First-principles data

MgZn4S4Se (R3m)
functional: PET-OMat-S (machine-learned potential)
volume of the unit cell (hexagonal axes, 30 atoms): 643.4 Å³

Ta2Mo5 (C2/m)
functional: MACE-MPA-0 (machine-learned potential)
cell volume V: 228.4 Å³
number of atoms in the cell: 14

NaAlPH (P63mc)
functional: PBEsol
cell volume V: 137.5 Å³
number of formula units Z: 2

Ni6LuSe8 (Fm-3m)
functional: HSE06
unit-cell volume: 1446 Å³
number of formula units Z: 4

AuNaCO3 (Cmmm)
functional: HSE06+D3
cell volume (24 atoms): 299.8 Å³

AlN (P-6m2)
functional: r2SCAN+rVV10
cell volume V (Z = 2): 47.39 Å³

Cd5SSeTe3 (R3m)
functional: PET-MAD-S 1.6 (machine-learned potential)
volume of the unit cell (hexagonal axes): 955.0 Å³
number of formula units Z: 3

NiAs-type PtSb
functional: r2SCAN
unit cell volume: 83.62 Å³
number of atoms in the cell: 4
volume per atom: 20.91 Å³

L10 PdFe (P4/mmm)
functional: r2SCAN
unit cell volume: 27.38 Å³
number of formula units Z: 1

TaLaC2 (P4/nmm)
functional: r2SCAN
conventional cell volume (8 atoms): 132.3 Å³

TiNi2Al (Fm-3m)
functional: PET-OMat-S (machine-learned potential)
unit cell volume: 204.0 Å³
number of formula units Z: 4

InTlSeI6 (I-4)
functional: PBEsol
unit-cell volume (Z = 2): 644.8 Å³

Li3TeF (Pm-3m)
functional: PET-MAD-S 1.6 (machine-learned potential)
volume of the unit cell (5 atoms): 73.94 Å³

SiSSe (C2/m)
functional: r2SCAN+D3(BJ)
unit cell volume (Z = 4): 314.9 Å³
volume per atom: 26.24 Å³

ordered Cs0.5Rb0.5NaTiO3 (Amm2)
functional: MACE-MPA-0 (machine-learned potential)
cell volume (24 atoms): 385.3 Å³

Pb24O23Te (Amm2)
functional: HSE06+D3
unit cell volume (96 atoms): 1956 Å³
volume per atom: 20.38 Å³

Au2GaAlSe4 (I-42m)
functional: rMS-RPBEl
cell volume V: 396.5 Å³
number of atoms in the cell: 16

CaLaAg2 (Fm-3m)
functional: PBEsol
cell volume (Z = 4): 404.4 Å³

CsTlGeO2Se (P-1)
functional: r2SCAN+rVV10
unit-cell volume: 299.0 Å³
number of formula units Z: 2
volume per atom: 24.92 Å³

RuScBa2O6 (Fm-3m)
functional: MACE-MPA-0 (machine-learned potential)
unit cell volume: 557.5 Å³
number of atoms in the cell: 40

thortveitite-type Sc2Ge2O7 (C2/m)
functional: MACE-MPA-0 (machine-learned potential)
volume of the unit cell: 282.8 Å³
number of formula units Z: 2

Mo2C (Pnma)
functional: GAM
unit cell volume (12 atoms): 146.3 Å³

CuLaSb2 (P4/nmm)
functional: HSE06
conventional cell volume: 199.4 Å³
number of formula units Z: 2

LaSiO (R-3m)
functional: MACE-MPA-0 (machine-learned potential)
unit cell volume (hexagonal axes, 18 atoms): 358.4 Å³
volume per atom: 19.91 Å³